Simulation summary

compound & symmetry & theory & unit cell volume [Å³] & number of formula units Z & volume per atom [Å³] \\
\hline
In4PAs2Sb & I-4 & DFT (PBEsol) & 463.8 & 2 & 28.99 \\